When orthorhombic Fe₂Ni (Immm, #71) is calculated with r2SCAN, the plasma frequency is 6.74 eV, the rms electron group velocity at E_F is 6.12 ×10⁵ m/s, the figure of merit ρ_0λ is 8.51 ×10⁻¹⁶ Ω m², the min. plasma freq. is 6.42 eV, the largest intraband plasma frequency is 7.04 eV and the resistivity–mean free path product along the best axis is 6.99 ×10⁻¹⁶ Ω m². When Hf2ZrAlN (Cmcm) is calculated with r2SCAN, the incompressibility is 158 GPa. We ran r²SCAN+rVV10 on monoclinic ErICl₂ (C2/m, #12) and found that its hole effective mass m_h* normal to the (001) plane is 3.2 mₑ, its a-axis hole mass m_h,a is 13 mₑ and its b-axis hole effective mass is 21 mₑ. When orthorhombic CuPtPS₂ (Cmc2₁, #36) (300 K) is calculated with r2SCAN, the median group velocity of heat-carrying phonons along the direction of highest thermal conductivity is 2.4 km s⁻¹ and the median relaxation time of heat-carrying phonons along the highest-κ direction is 40 ps. When P on Ta's site in amorphous Ta2O5 is calculated with HSE06 (remark: this method failed its lab check; a learned potential made the glass; the carrier often lies away from the defect), the σ[ε(+1/0)] over sites, level referenced to the VBM is 0.23 eV, the σ[ε(0/-1)] over sites, level referenced to the VBM is 0.20 eV and the σ[ε(-1/-2)] over sites, level referenced to the VBM is 0.47 eV. When LiTl2CuTe2 (Ibam) is calculated with r2SCAN, the E_g (r2SCAN, no SOC) is 0.71 eV. We ran HSE06 on Cs2EuF6 (P-3m1) and found that its calculated E_gap is 2.0 eV. We ran GAM on tetragonal Co₉ZnGa₂ (P4/mmm, #123) and found that its total magnetic moment per atom is 1.2 μ_B/atom. We ran r2SCAN on Nb2O2(Se2O5)(SeO3)2 (Pc) and found that its average volume per atom is 15 Å3/atom. When monoclinic HgCrCl₂ (C2/m, #12) is calculated with r²SCAN+U+rVV10 shifted to the HSE06 gap, the long-wavelength refractive index is 2.23, the high-frequency relative permittivity is 4.95, the real refractive index (589 nm) is 2.38, the optical anisotropy Δn in the long-wavelength limit is 0.378, the birefringence at a wavelength of 589 nm is 0.551 and the constringence is 9.2. When rhombohedral Zn₂Sc₂O₅ (R3m, #160) is calculated with r2SCAN (remark: signs depend on the cell's orientation), the d15 is -0.5 pC/N, the d22 is 0.3 pC/N, the d31 is -0.4 pC/N and the d33 is 0.9 pC/N. We ran r2SCAN on Rh4Pd (Immm) and found that its ⟨V_Bader⟩(Rh) is 13.9 Å3 and its ⟨V_Bader⟩(Pd) is 14.0 Å3. We ran HSE06 on orthorhombic BaSeCl (Immm, #71) and found that its calculated smallest valence-to-conduction band separation at the same k-point is 2.60 eV and its calculated band gap including spin-orbit coupling is 2.07 eV. We ran r2SCAN on tetragonal Ca₂PtZn₃Ga₄ (P4̄m2, #115) and found that its Im ε_inter at ħω = 3 eV is 10 and its Im ε_inter at ħω = 5 eV is 6.1. We ran r2SCAN on the Si(110)/CoSi interface, with Al segregated at the interface and found that its energy per unit interface area is 1.50 J/m2. When cubic Mg₃ZnPo₄ (P4̄3m, #215) is calculated with HSE06, the calculated E_gap is 1.5 eV. We ran r2SCAN on tetragonal WFeIr₆ (P4/mmm, #123) and found that its slope of ln(magnetic moment) vs. ln(volume) is 0.48 and its bulk modulus −V(∂P/∂V) is 340 GPa. When normal spinel ZnFe₂O₄ is calculated with PBE+U (remark: the highest of several), the zone-center LO phonon frequency is 568 cm-1. We ran r2SCAN on monoclinic Ti₃Nb₂In₂ (C2/m, #12) and found that its average volume per atom is 19 Å3/atom. We ran PET-OMAD-S (machine-learned potential) on BaSr3Ga4Si4 (P-6m2) and found that its incompressibility is 50 GPa. When trigonal NbW₃SSe₇ (P3m1, #156) (at p = 3 GPa) is calculated with GFN1-xTB (tight binding), the density of states within about 0.4 eV of the Fermi energy is 0.338 states/eV per atom. We ran r2SCAN on CePdSi (P63/mmc) and found that its closest Pd–Si contact distance is 2.46 Å and its closest Ce–Pd contact distance is 3.19 Å. When orthorhombic V₆Mo₅Ir (Immm, #71) is calculated with r2SCAN, the L* value is 81, the CIELAB red-green coordinate a* is 2, the CIELAB b* is 3 and the C* (CIELAB color) is 3. We ran r²SCAN+rVV10 on orthorhombic Sn₂SeS₃ (Pmn2₁, #31) and found that its stiffness coefficient c44 is 8.9 GPa, its stiffness coefficient c55 is 8.8 GPa and its stiffness coefficient c66 is 46.7 GPa. When the hydrogen interstitial (Hᵢ) in monoclinic Ge₂TeSe (Pm, #6) (in the growth regime where the defect forms most readily) is calculated with r²SCAN+rVV10 with HSE06 band edges, the defect formation energy with E_F halfway between the VBM and CBM is 1.29 eV. When tetragonal MgGaSn₂ (P4/mmm, #123) is calculated with r2SCAN, the size of the Ga NMR quadrupolar coupling C_Q is 4.62 MHz, the maximum gallium nuclear quadrupole resonance (NQR) frequency is 2.31 MHz, the zz component of the Sn electric-field-gradient tensor in its principal axis system is -6.27 ×10²¹ V/m² and the (V_xx − V_yy)/V_zz at the Sn site is 0.00. When monoclinic KFeCr₂O₈ (C2/m, #12) is calculated with r²SCAN+U shifted to the HSE06 gap, the 589 nm refractive index for polarization 41° off the c-axis is 2.18, the real part of the refractive index at 589 nm with the electric field 36° off the a axis is 2.20 and the refractive index along the b axis at 589 nm is 2.26. When tetragonal Ca₂Ni₄RuGe₃ (P4̄m2, #115) is calculated with r2SCAN, the size of the Ru NMR quadrupolar coupling C_Q is 23.4 MHz and the maximum ruthenium nuclear quadrupole resonance (NQR) frequency is 7.02 MHz. We ran r²SCAN+rVV10 with HSE06 band edges on MoSSe/PtSSe bilayer and found that its electron barrier from PtSSe into MoSSe is 0.215 eV. When orthorhombic Au₇In₂Bi (Cmmm, #65) is calculated with r2SCAN, the zz component of the In electric-field-gradient tensor in its principal axis system is -14.4 ×10²¹ V/m², the (V_xx − V_yy)/V_zz at the In site is 0.40, the size of the In NMR quadrupolar coupling C_Q is 269 MHz, the maximum indium nuclear quadrupole resonance (NQR) frequency is 44.2 MHz and the zz component of the Bi electric-field-gradient tensor in its principal axis system is 13.0 ×10²¹ V/m². We ran r2SCAN on the (2 1 1) facet of tetragonal Nb₃Ru₅B₂ (P4/mbm, #127) and found that its surface energy is 3.0 J/m2. We ran r2SCAN on tetragonal CeCuGa₃ (I4mm, #107) and found that its closest Cu–Ga contact distance is 2.38 Å and its closest Ce–Ga contact distance is 3.15 Å.